DFT results

Task: estimate the HSE result for Sc on Hf's site next to Si on Hf's site in monoclinic HfO2 [P21/c] (remark: the host may rearrange around Sc_Hf–Si_Hf(+1)).
Answer: binding energy Eb for Sc_Hf⁰ + Si_Hf⁺¹ -> (Sc_Hf-Si_Hf)⁺¹ (isolated defects minus complex) 0.49 eV

Q: What does r²SCAN give for Y₃CrC₃ [Cmcm]?
A: The fractional change in magnetic moment per fractional change in volume is 2.60 and the bulk modulus is 124 GPa.

Task: estimate the WC result for HfTiMnAu [P4mm].
Answer: theoretical energy band gap 0.00 eV

Task: estimate the r2SCAN+rVV10 with HSE06 band edges result for the fcc Rh(110)/monoclinic YTaO₄(001) interface, coincidence cell 2 (remark: this method failed a lab check: a barrier's change between two metals on one substrate).
Answer: n-type Schottky barrier 1.83 eV and p-type Schottky barrier 3.80 eV

Task: estimate the r2SCAN with HSE06's shift result for germanium-tellurium-sulfur glass (15 at.% Ge, 38 at.% Te and 47 at.% S) (remark: a learned potential made the glass).
Answer: index of refraction at 1550 nm 2.932

Q: What does r2SCAN with spin–orbit coupling give for Fe₁₄CoAl [Cmmm]?
A: The spin magnetization μ₀M is 2.37 T.

Task: estimate the r²SCAN result for the La₄MgCo(1 1 0) surface [F-43m] (outermost layer La₆Mg₂Co₂, subsurface Mg and, on the other side, outermost layer Mg, subsurface 5 La).
Answer: mean specific surface energy 0.78 J/m2 and mean surface stress (fxx + fyy)/2 (tension positive) 0.4 N/m

Q: What does r2SCAN+rVV10 give for Ba3MgUS6 [R-3c]?
A: The nearest-neighbour Mg–S distance is 2.60 Å, the nearest-neighbour U–S distance is 2.73 Å and the nearest-neighbour Ba–S distance is 3.14 Å.

Task: estimate the r²SCAN result for Sr₂Au₃Ga [Pmm2].
Answer: density of states at the Fermi level with spin-orbit coupling 0.53 per eV per atom

Q: What does optB86b-vdW give for Ti₃W₃Si₄ [Amm2]?
A: The near-Fermi-level density of states (DOS, window half-width ≈ 0.2 eV) is 0.657 states/eV per atom.

Q: What does r²SCAN give for CoPd₂Pt [P4/mmm]?
A: The reflectivity (450 nm) is 66 %, the reflectivity (550 nm) is 70 %, the reflectivity (633 nm) is 72 % and the reflectivity (650 nm) is 72 %.

Task: estimate the r²SCAN result for Rh₃TlSnS₂ [R-3m].
Answer: ΔE_hull 0.0 meV/atom, cohesive energy 4.45 eV atom⁻¹, density ρ 9.07 g/cm³ and formation energy per atom including spin-orbit coupling -0.510 eV atom⁻¹

Q: What does r²SCAN give for Mg₂ZnP₂ [P3m1] (remark: signs depend on the cell's orientation)?
A: The Pockels coefficient r22 is -0.95 pm/V, the Pockels coefficient r33 is -0.60 pm/V, the Pockels coefficient r51 is -0.54 pm/V and the Pockels coefficient r13 is 0.08 pm/V.

Q: What does r2SCAN+rVV10 give for Y₄Sb₃Se [Cmmm]?
A: The average Bader volume of Y is 16.7 Å^3, the average Bader volume of Sb is 41.2 Å^3 and the average Bader volume of Se is 34.8 Å^3.

Task: estimate the r2SCAN+U result for BaCoO₂ [P3₁21] (at T = 300 K).
Answer: median mean free path of heat-carrying phonons 39 nm, median heat-carrier speed 2.2 km s⁻¹ and median relaxation time of heat-carrying phonons 17 ps

Q: What does r²SCAN give for VBO₄ [I-4] (remark: signs depend on the cell's orientation)?
A: The clamped-ion electro-optic coefficient r13 is 2.44 pm/V, the clamped-ion electro-optic coefficient r51 is 2.41 pm/V, the clamped-ion electro-optic coefficient r63 is -1.25 pm/V and the clamped-ion electro-optic coefficient r41 is -1.23 pm/V.

Task: estimate the r²SCAN result for La10Si8O3 [P6/mmm].
Answer: unscreened Drude plasma frequency ħω_p 1.96 eV, minimum Drude plasma frequency over polarization directions 1.74 eV, lowest plasmon frequency 13.40 eV, solar absorptivity of the opaque material 54 %, VLT (10 nm film) 32 % and spectral width of the hyperbolic regime 0.00 eV

Task: estimate the r2SCAN+U result for MnGa₂F₆ [Pnma].
Answer: volume 14.5 Å³ per atom

Q: What does r²SCAN give for a neutral nickel vacancy (V_Ni) in LaNiC₂ [Amm2] (nickel-rich environment)?
A: The E_f (unrelaxed) is 2.10 eV and the change in total magnetic moment is 0.0 Bohr magnetons.

Task: estimate the r²SCAN result for V₂CrNiIr₂Al₂ [P-4m2].
Answer: iridium 5d occupation number per atom 8.0, mean energy of the filled iridium 5d states measured from the Fermi level -4.12 eV, aluminum 3p occupation number per atom 2.5 and mean energy of the filled aluminum 3p states measured from the Fermi level -4.28 eV

Q: What does r²SCAN give for the Zr₂Rh₅Ga(2 0 1) surface [Pbam]?
A: The γ_surf is 2.14 J/m2.

Q: What does r2SCAN+rVV10 give for ordered CuGa₀.₅Al₀.₅Te₂ [I-4]?
A: The electron effective mass in the ab plane is 0.25 mₑ and the electron effective mass along c is 0.26 mₑ.

Task: estimate the r²SCAN result for Sc₂Ru [I4/mmm].
Answer: density ρ 5.33 g/cm³, energy relative to competing phases -15 meV/atom, cohesive energy 5.29 eV atom⁻¹ and D(EF) 0.12 per eV per atom

Task: estimate the r²SCAN result for La11Ru12C18 [I-43m] (remark: metallic, and in good metals electrons carry most of the heat).
Answer: bulk-to-shear modulus ratio 2.34, longitudinal speed of sound 5.57 km s⁻¹, sound velocity vT (shear mode) 2.91 km s⁻¹, average sound velocity 3.25 km s⁻¹, Debye temperature (ΘD) 383 K and κL,min 0.99 W/m-K